crystal, symmetry, method, result
LaAlO3, Imma, PBE, cell volume V (20 atoms) 223.2 Å³
B20 NiSi, P213, PET-OMat-S (machine-learned potential), unit cell volume 91.42 Å³; number of atoms in the cell 8; volume per atom 11.43 Å³
CdCrSnS4, Imma, r2SCAN, cell volume V (28 atoms) 603.7 Å³
CsTa14W20Sb4, P4/mmm, r2SCAN, cell volume V (39 atoms) 742.2 Å³
Cr2AlSn2, Cmce, PBE, unit-cell volume 700.8 Å³; number of atoms in the cell 40
MgHgS2, P3m1, LDA, unit-cell volume 94.31 Å³; number of formula units Z 1
TaNb2W3, Pm, PBEsol, volume of the conventional unit cell (Z = 1) 98.95 Å³
BaPbMn2O6, P63mc, r2SCAN, cell volume (20 atoms) 247.8 Å³; volume per atom 12.39 Å³
ZnSnAsP, Cc, r2SCAN, unit cell volume (Z = 4) 382.3 Å³
CaZn2CdO4, Pm, PBE, volume of the unit cell 114.0 Å³; number of formula units Z 1
Rb2BeZnAs2, Pccm, HSE06+D3, unit-cell volume 271.1 Å³; number of formula units Z 2
Ti4P5, I4/m, r2SCAN, volume of the conventional unit cell 301.5 Å³; number of formula units Z 2; volume per atom 16.75 Å³
TaNbS5, I4mm, PBEsol, volume of the conventional unit cell 470.1 Å³; number of atoms in the cell 14
TiCuAl4, Cmmm, r2SCAN+SOC, conventional cell volume (12 atoms) 216.2 Å³
PtIn2Zn, P4/mmm, PET-MAD-S 1.6 (machine-learned potential), unit-cell volume 73.96 Å³; number of atoms in the cell 4
AuGaSe2, P-4m2, BEEF-vdW, cell volume V (4 atoms) 105.1 Å³